Computed values

iron chromium sulfide (space group C2/m) by DFT-r2SCAN => volume of the conventional unit cell (14 atoms) 189.8 Å³
LaCu₂Si₂ (space group I4/mmm) by DFT-r2SCAN => volume of the conventional unit cell (Z = 2) 170.2 Å³
IrCu₂In₃ (space group C2/m) by DFT-HSE06 => volume of the conventional unit cell (Z = 2) 201.5 Å³
Cd₃Se₂Te (space group P3m1) by r2SCAN-L => volume of the conventional unit cell (Z = 2) 375.4 Å³
PdNiGe₂ (space group P2₁/m) by PET-OMat-S (machine-learned potential) => volume of the conventional unit cell (8 atoms) 121.5 Å³
FrAgS (space group Cmcm) by PET-MAD-S 1.6 (machine-learned potential) => volume of the conventional unit cell (Z = 4) 436.1 Å³
C₈O₄Te₂ (space group Pnnm) by HSE06+D3 => volume of the conventional unit cell 475.0 Å³, number of atoms in the cell 28
tetragonal TiRh by vdW-DF3-opt2 => volume of the conventional unit cell 29.33 Å³, number of atoms in the cell 2, volume per atom 14.66 Å³
hexagonal ditantalum nitride (space group P3̄1m) by DFT-r2SCAN => volume of the conventional unit cell (Z = 3) 119.5 Å³
orthorhombic palladium disulfide by optB88-vdW => volume of the conventional unit cell 236.4 Å³, number of atoms in the cell 12, volume per atom 19.70 Å³
ZrSi₂C₃ (space group Imm2) by DFT-PBEsol => volume of the conventional unit cell 144.4 Å³, number of formula units Z 2
Cd2CuInSe4 (space group Cm) by HSE12s => volume of the conventional unit cell 431.3 Å³, number of formula units Z 2, volume per atom 26.96 Å³
CrZn₃ (space group I4/mmm) by DFT-PBEsol => volume of the conventional unit cell 215.1 Å³, number of formula units Z 4
CsK2At3 (space group P-3m1) by DFT-PBEsol => volume of the conventional unit cell 302.3 Å³, number of formula units Z 1
Li₂Ta₂CN₂ (space group R3̄m) by DFT-r2SCAN => volume of the conventional unit cell (hexagonal axes) 205.6 Å³, number of formula units Z 3
SrAgLaIn (space group P4mm) by SCAN+rVV10 => volume of the conventional unit cell (Z = 1) 119.0 Å³